Simulation summary

Compound & Space group & Functional & Remark & Result \\
\hline
BaGeIrO$_{6}$ & P312, No. 149 & r2SCAN and HSE06 & - & single-crystal elastic constant C11 213 GPa; single-crystal elastic constant C12 106 GPa; single-crystal elastic constant C13 59.4 GPa; single-crystal elastic constant C33 129 GPa; single-crystal elastic constant C44 36.5 GPa; single-crystal elastic constant C15 -17.4 GPa \\
EuPdSi & P2$_{1}$3, No. 198 & DFT-r2SCAN & - & magnitude of e²qQ/h at the Pd site 152 MHz; highest Pd NQR frequency 45.7 MHz; electric field gradient V$_{zz}$ at Si 2.67 ×10²¹ V/m²; (V$_{xx}$ − V$_{yy}$)/V$_{zz}$ at the Si site 0.00 \\
Sc5Au2Si2 & Cmce & DFT-r2SCAN & - & plasma frequency ω$_{p}$ 2.47 eV; RMS Fermi velocity 2.54 ×10⁵ m/s; ρ·λ 23.0 ×10⁻¹⁶ Ω m²; minimum unscreened plasma frequency 1.47 eV; ω$_{p}$,max 3.09 eV; resistivity × MFP along the best axis 15.0 ×10⁻¹⁶ Ω m² \\
C$_{20}$H$_{36}$BrCuN$_{4}$ & I-4m2, No. 119 & r2SCAN+rVV10 & - & Pugh's ductility index (B/G) 2.73; speed of sound (longitudinal) 3.71 km s⁻¹; transverse elastic wave velocity v$_{t}$ 1.84 km s⁻¹; Debye sound velocity v$_{D}$ 2.07 km s⁻¹; Debye characteristic temperature 285 K; minimum lattice thermal conductivity 0.88 W/(m·K) \\
Ga$_{2}$MgS$_{2}$Se$_{2}$ & C2, No. 5 & MACE-MPA-0+D3(BJ) (machine-learned potential) & - & B$_{0}$ 45 GPa \\
C$_{12}$H$_{13}$N$_{3}$O$_{3}$ & P-1, No. 2 & r2SCAN+rVV10 & - & energy above the convex hull 179 meV/atom; crystal binding energy relative to isolated atoms 4.96 eV per atom; mass per unit volume 1.51 g/cm^3 \\
Ga$_{2}$InN$_{3}$ & Cc, No. 9 & r2SCAN with spin–orbit coupling & The undoped crystal's own electrons and holes change the coefficient by 10 μV/K or more up to 10¹⁸ per cm³ at 900 K, and the second set's often at heavier doping and lower temperature too. Those values hang on the gap, and on giving electrons and holes the same relaxation time. r2SCAN usually makes a gap too narrow. HSE06 gives these bands a gap of 1.92 eV & undoped electrical conductivity over relaxation time along the best-conducting direction at 900 K 0.0073 ×10¹⁸ per Ω m s; σ$_{2}$/τ (undoped, 900 K) 0.0071 ×10¹⁸ per Ω m s; undoped electrical conductivity normalised by relaxation time τ (third principal axis, 900 K) 0.0070 ×10¹⁸ per Ω m s \\
PdSe$_{2}$Ti & C2/m, No. 12 & r2SCAN+rVV10 shifted to the HSE06 gap & - & n(0) 3.99; high-frequency dielectric constant 15.9; real part of the complex refractive index at 589 nm 3.49; Δn (long-wavelength limit) 0.932; optical birefringence at 589 nm 0.337; photon energy hν at the 1 per micron onset of direct absorption 1.19 eV \\
Se3S2 & Cc & r2SCAN+rVV10 & - & formation enthalpy 0.12 eV per atom \\
C$_{3}$Hf$_{2}$Nb & P-3m1, No. 164 & PBEsol with spin–orbit coupling & - & resistivity temperature coefficient α at room temperature 0.47 % per K; ρ(77 K) 2.0 micro-ohm cm; electrical resistivity ρ at room temperature of a 8 nm wire oriented along the most favourable of the three axes 41 micro-ohm cm; 300 K current-weighted mean free path of conduction electrons 6.5 nm; Drude relaxation time at room temperature 9.9 fs; Wiedemann–Franz electronic thermal conductivity at room temperature 33 W/(m·K) \\
BaPtAl9 & P63/mmc & DFT-r2SCAN & - & interband part of Im ε(ω) at a photon energy of 3 eV 20; interband part of Im ε(ω) at a photon energy of 5 eV 4.4 \\
MgSiZn & P6$_{3}$/mmc, No. 194 & HSEsol & - & V/N 17.7 Å3/atom \\
Ga$_{2}$Hf$_{3}$N$_{2}$V & P3m1, No. 156 & DFT-r2SCAN & - & Hf 5d projected DOS at the Fermi level (states/eV per Hf atom) 0.43; V 3d projected DOS at the Fermi level (states/eV per V atom) 0.53; Ga 4s projected DOS at the Fermi level (states/eV per Ga atom) 0.009; Ga 4p projected DOS at the Fermi level (states/eV per Ga atom) 0.12; N 2p projected DOS at the Fermi level (states/eV per N atom) 0.041 \\
C13H15ClN2O & P21 & r2SCAN+rVV10 & - & formation enthalpy -0.15 eV per atom \\
Sr3Ni4Ga4 & I-43m & DFT-r2SCAN & - & interband part of Im ε(ω) at a photon energy of 3 eV 8.7; interband part of Im ε(ω) at a photon energy of 5 eV 5.9 \\
naumannite (Ag$_{2}$Se) & - & r2SCAN+rVV10 & - & photon-energy span of the hyperbolic band 0.00 eV; metric chroma (C*) 3; lightness in CIE L*a*b* colour space 70; red–green coordinate a* -1; yellowness (b*) -2; total solar absorptance of a smooth, flat surface 63 % \\